Computed values

We ran r2SCAN+U on Ta2VO6 (C2/m) (at 600 K) and found that its upper cut-off frequency enclosing 50% of the integrated spectral thermal conductivity κ(ω) for 100 nm grains is 79 cm⁻¹ and its upper cut-off frequency enclosing 90% of the integrated spectral thermal conductivity κ(ω) for 100 nm grains is 486 cm⁻¹.
When rhombohedral Mn2AlCr3S8 (R-3m) (at T = 300 K) is calculated with r2SCAN meta-GGA, the upper cut-off frequency enclosing 50% of the integrated spectral thermal conductivity κ(ω) for 100 nm grains is 86 cm⁻¹ and the upper cut-off frequency enclosing 90% of the integrated spectral thermal conductivity κ(ω) for 100 nm grains is 207 cm⁻¹.
We ran r2SCAN meta-GGA on BaCa2Si3O9 (P-1) (at 600 K) and found that its upper cut-off frequency enclosing 50% of the integrated spectral thermal conductivity κ(ω) for 100 nm grains is 60 cm⁻¹ and its upper cut-off frequency enclosing 90% of the integrated spectral thermal conductivity κ(ω) for 100 nm grains is 322 cm⁻¹.
We ran r2SCAN meta-GGA on rhombohedral Al2S3 (R-3c) (at T = 600 K) and found that its upper cut-off frequency enclosing 50% of the integrated spectral thermal conductivity κ(ω) for 100 nm grains is 132 cm⁻¹ and its upper cut-off frequency enclosing 90% of the integrated spectral thermal conductivity κ(ω) for 100 nm grains is 289 cm⁻¹.
When YAgCr2O8 (I-4) (at 300 K) is calculated with r2SCAN meta-GGA, the upper cut-off frequency enclosing 50% of the integrated spectral thermal conductivity κ(ω) for 100 nm grains is 68 cm⁻¹ and the upper cut-off frequency enclosing 90% of the integrated spectral thermal conductivity κ(ω) for 100 nm grains is 329 cm⁻¹.
We ran r2SCAN+rVV10 on BaCuInSe3 (Cmcm) (at 300 K) and found that its upper cut-off frequency enclosing 50% of the integrated spectral thermal conductivity κ(ω) for 100 nm grains is 48 cm⁻¹ and its upper cut-off frequency enclosing 90% of the integrated spectral thermal conductivity κ(ω) for 100 nm grains is 109 cm⁻¹.
When calcite-type ScBO3 (R-3c) (at 300 K) is calculated with r2SCAN meta-GGA, the upper cut-off frequency enclosing 50% of the integrated spectral thermal conductivity κ(ω) for 100 nm grains is 157 cm⁻¹ and the upper cut-off frequency enclosing 90% of the integrated spectral thermal conductivity κ(ω) for 100 nm grains is 296 cm⁻¹.
When tetragonal CsAuO (I4/mmm) (at T = 300 K) is calculated with r2SCAN+rVV10, the upper cut-off frequency enclosing 50% of the integrated spectral thermal conductivity κ(ω) for 100 nm grains is 32 cm⁻¹ and the upper cut-off frequency enclosing 90% of the integrated spectral thermal conductivity κ(ω) for 100 nm grains is 66 cm⁻¹.
When monoclinic Bi2In4S9 (P21/m) (at T = 300 K) is calculated with r2SCAN+rVV10, the upper cut-off frequency enclosing 50% of the integrated spectral thermal conductivity κ(ω) for 100 nm grains is 47 cm⁻¹ and the upper cut-off frequency enclosing 90% of the integrated spectral thermal conductivity κ(ω) for 100 nm grains is 157 cm⁻¹.
When monoclinic ordered Cs0.5Rb1.5MgPb (Pm) (at T = 300 K) is calculated with r2SCAN meta-GGA, the upper cut-off frequency enclosing 50% of the integrated spectral thermal conductivity κ(ω) for 100 nm grains is 24 cm⁻¹ and the upper cut-off frequency enclosing 90% of the integrated spectral thermal conductivity κ(ω) for 100 nm grains is 123 cm⁻¹.
When monoclinic Mg3Nb2O8 (C2/m) (at T = 600 K) is calculated with r2SCAN meta-GGA, the upper cut-off frequency enclosing 50% of the integrated spectral thermal conductivity κ(ω) for 100 nm grains is 93 cm⁻¹ and the upper cut-off frequency enclosing 90% of the integrated spectral thermal conductivity κ(ω) for 100 nm grains is 293 cm⁻¹.
When cubic NaPrTe2 (Fd-3m) (at T = 300 K) is calculated with r2SCAN+rVV10, the upper cut-off frequency enclosing 50% of the integrated spectral thermal conductivity κ(ω) for 100 nm grains is 38 cm⁻¹ and the upper cut-off frequency enclosing 90% of the integrated spectral thermal conductivity κ(ω) for 100 nm grains is 106 cm⁻¹.
We ran r2SCAN meta-GGA on LaPO4 (P6222) (at 600 K) and found that its upper cut-off frequency enclosing 50% of the integrated spectral thermal conductivity κ(ω) for 100 nm grains is 59 cm⁻¹ and its upper cut-off frequency enclosing 90% of the integrated spectral thermal conductivity κ(ω) for 100 nm grains is 293 cm⁻¹.
We ran r2SCAN meta-GGA on rhombohedral NaSmS2 (R-3m) (at T = 600 K) and found that its upper cut-off frequency enclosing 50% of the integrated spectral thermal conductivity κ(ω) for 100 nm grains is 73 cm⁻¹ and its upper cut-off frequency enclosing 90% of the integrated spectral thermal conductivity κ(ω) for 100 nm grains is 133 cm⁻¹.
We ran r2SCAN meta-GGA on orthorhombic Sr2GdO4 (Pbam) (at T = 300 K) and found that its upper cut-off frequency enclosing 50% of the integrated spectral thermal conductivity κ(ω) for 100 nm grains is 82 cm⁻¹ and its upper cut-off frequency enclosing 90% of the integrated spectral thermal conductivity κ(ω) for 100 nm grains is 177 cm⁻¹.
We ran r2SCAN meta-GGA on cubic CuCo4GaS8 (F-43m) (at T = 300 K) and found that its upper cut-off frequency enclosing 50% of the integrated spectral thermal conductivity κ(ω) for 100 nm grains is 88 cm⁻¹ and its upper cut-off frequency enclosing 90% of the integrated spectral thermal conductivity κ(ω) for 100 nm grains is 198 cm⁻¹.
We ran r2SCAN meta-GGA on rhombohedral AlN (R3m) (at T = 300 K) and found that its upper cut-off frequency enclosing 50% of the integrated spectral thermal conductivity κ(ω) for 100 nm grains is 278 cm⁻¹ and its upper cut-off frequency enclosing 90% of the integrated spectral thermal conductivity κ(ω) for 100 nm grains is 459 cm⁻¹.
We ran r2SCAN meta-GGA on rhombohedral Li16Ta2ON8 (R-3) (at T = 300 K) and found that its upper cut-off frequency enclosing 50% of the integrated spectral thermal conductivity κ(ω) for 100 nm grains is 82 cm⁻¹ and its upper cut-off frequency enclosing 90% of the integrated spectral thermal conductivity κ(ω) for 100 nm grains is 241 cm⁻¹.
We ran r2SCAN meta-GGA on SrAlO(BO3) (Pccn) (at 600 K) and found that its upper cut-off frequency enclosing 50% of the integrated spectral thermal conductivity κ(ω) for 100 nm grains is 99 cm⁻¹ and its upper cut-off frequency enclosing 90% of the integrated spectral thermal conductivity κ(ω) for 100 nm grains is 805 cm⁻¹.
We ran r2SCAN meta-GGA on K2MgRuH6 (P-3m1) (at 300 K) and found that its upper cut-off frequency enclosing 50% of the integrated spectral thermal conductivity κ(ω) for 100 nm grains is 79 cm⁻¹ and its upper cut-off frequency enclosing 90% of the integrated spectral thermal conductivity κ(ω) for 100 nm grains is 196 cm⁻¹.
When Cs2SnAs2O6 (P-3m1) (at 300 K) is calculated with r2SCAN meta-GGA, the upper cut-off frequency enclosing 50% of the integrated spectral thermal conductivity κ(ω) for 100 nm grains is 103 cm⁻¹ and the upper cut-off frequency enclosing 90% of the integrated spectral thermal conductivity κ(ω) for 100 nm grains is 310 cm⁻¹.
We ran r2SCAN meta-GGA on tetragonal ordered Ge0.5Si0.5S2 (I-4) (at T = 300 K) and found that its upper cut-off frequency enclosing 50% of the integrated spectral thermal conductivity κ(ω) for 100 nm grains is 70 cm⁻¹ and its upper cut-off frequency enclosing 90% of the integrated spectral thermal conductivity κ(ω) for 100 nm grains is 147 cm⁻¹.
We ran r2SCAN meta-GGA on Mg2TaN3 (Cmc21) (at 300 K) and found that its upper cut-off frequency enclosing 50% of the integrated spectral thermal conductivity κ(ω) for 100 nm grains is 104 cm⁻¹ and its upper cut-off frequency enclosing 90% of the integrated spectral thermal conductivity κ(ω) for 100 nm grains is 277 cm⁻¹.
We ran r2SCAN meta-GGA on tetragonal SrAuF4 (I4/mcm) (at T = 300 K) and found that its upper cut-off frequency enclosing 50% of the integrated spectral thermal conductivity κ(ω) for 100 nm grains is 50 cm⁻¹ and its upper cut-off frequency enclosing 90% of the integrated spectral thermal conductivity κ(ω) for 100 nm grains is 156 cm⁻¹.
When monoclinic RbMnF4 (P21/c) (at T = 300 K) is calculated with r2SCAN+U, the upper cut-off frequency enclosing 50% of the integrated spectral thermal conductivity κ(ω) for 100 nm grains is 67 cm⁻¹ and the upper cut-off frequency enclosing 90% of the integrated spectral thermal conductivity κ(ω) for 100 nm grains is 562 cm⁻¹.
When MnTi2O5 (Cmcm) (at 300 K) is calculated with r2SCAN+U, the upper cut-off frequency enclosing 50% of the integrated spectral thermal conductivity κ(ω) for 100 nm grains is 96 cm⁻¹ and the upper cut-off frequency enclosing 90% of the integrated spectral thermal conductivity κ(ω) for 100 nm grains is 346 cm⁻¹.
When monoclinic InIrSe3 (C2/m) (at T = 300 K) is calculated with r2SCAN meta-GGA, the upper cut-off frequency enclosing 50% of the integrated spectral thermal conductivity κ(ω) for 100 nm grains is 49 cm⁻¹ and the upper cut-off frequency enclosing 90% of the integrated spectral thermal conductivity κ(ω) for 100 nm grains is 106 cm⁻¹.
When tetragonal Ba2CoSbO6 (I4/mmm) (at T = 600 K) is calculated with r2SCAN+U, the upper cut-off frequency enclosing 50% of the integrated spectral thermal conductivity κ(ω) for 100 nm grains is 89 cm⁻¹ and the upper cut-off frequency enclosing 90% of the integrated spectral thermal conductivity κ(ω) for 100 nm grains is 317 cm⁻¹.
We ran r2SCAN meta-GGA on monoclinic NaY(PO4)F (C2/m) (at T = 300 K) and found that its upper cut-off frequency enclosing 50% of the integrated spectral thermal conductivity κ(ω) for 100 nm grains is 87 cm⁻¹ and its upper cut-off frequency enclosing 90% of the integrated spectral thermal conductivity κ(ω) for 100 nm grains is 323 cm⁻¹.
When YBiV2O8 (I-4m2) (at 300 K) is calculated with r2SCAN meta-GGA, the upper cut-off frequency enclosing 50% of the integrated spectral thermal conductivity κ(ω) for 100 nm grains is 63 cm⁻¹ and the upper cut-off frequency enclosing 90% of the integrated spectral thermal conductivity κ(ω) for 100 nm grains is 299 cm⁻¹.
When monoclinic Ba2GaSnAs (P21/m) (at T = 300 K) is calculated with r2SCAN+rVV10, the upper cut-off frequency enclosing 50% of the integrated spectral thermal conductivity κ(ω) for 100 nm grains is 41 cm⁻¹ and the upper cut-off frequency enclosing 90% of the integrated spectral thermal conductivity κ(ω) for 100 nm grains is 82 cm⁻¹.
When orthorhombic BaCoOS (Cmcm) (at T = 600 K) is calculated with r2SCAN meta-GGA, the upper cut-off frequency enclosing 50% of the integrated spectral thermal conductivity κ(ω) for 100 nm grains is 59 cm⁻¹ and the upper cut-off frequency enclosing 90% of the integrated spectral thermal conductivity κ(ω) for 100 nm grains is 221 cm⁻¹.